| crystal | symmetry | theory | result |
|---|---|---|---|
| Ta₃B₂P | P6₃/mmc, No. 194 | r²SCAN | unit cell volume (Z = 2) 159.8 Å³ |
| Mo₁₆Ga₅Al₇B₁₆ | Cmm2, No. 35 | r²SCAN | unit cell volume 997.0 Å³; number of formula units Z 2 |
| Ta₂VSe₆ | P-31m, No. 162 | r²SCAN+rVV10 | unit cell volume 200.2 Å³; number of formula units Z 1; volume per atom 22.24 Å³ |
| Na₂TiGeO₅ | P4/nmm, No. 129 | r²SCAN | unit cell volume (18 atoms) 226.8 Å³; volume per atom 12.60 Å³ |
| SnBi | Fm-3m, No. 225 | r²SCAN+rVV10 | unit cell volume 247.0 Å³; number of atoms in the cell 8; volume per atom 30.88 Å³ |
| cubic BAs | F-43m, No. 216 | GGA-PBEsol | unit cell volume (8 atoms) 109.1 Å³ |
| Y₂FePt₉ | P4/mmm, No. 123 | r²SCAN | unit cell volume 196.6 Å³; number of atoms in the cell 12 |
| arsenopyrite-type RuSbS | - | r²SCAN | unit cell volume (Z = 4) 222.0 Å³; volume per atom 18.50 Å³ |
| MnZnOS | P3m1, No. 156 | PET-OMat-S (machine-learned potential) | unit cell volume 68.64 Å³; number of atoms in the cell 4 |
| Ba35GdInGe15O4 | Pm | r²SCAN | unit cell volume (56 atoms) 2031 Å³; volume per atom 36.26 Å³ |
| Ta₂Ni₈Cu₂Zn₅Al₃ | P4mm, No. 99 | r²SCAN | unit cell volume 248.4 Å³; number of atoms in the cell 20 |
| NaSrHgBi | F-43m | HSE | unit cell volume 496.7 Å³; number of formula units Z 4; volume per atom 31.05 Å³ |
| Cu₂VSeS₃ | Cm, No. 8 | rev-vdW-DF2 | unit cell volume (14 atoms) 292.9 Å³ |
| CrCoAl | I4mm, No. 107 | r²SCAN | unit cell volume 69.10 Å³; number of atoms in the cell 6 |
| Pr₂B₅ | C2/c, No. 15 | r²SCAN | unit cell volume 781.2 Å³; number of atoms in the cell 56 |
| Ba₃FeSn₂O₉ | P-3m1, No. 164 | r²SCAN+U | unit cell volume 203.8 Å³; number of atoms in the cell 15; volume per atom 13.59 Å³ |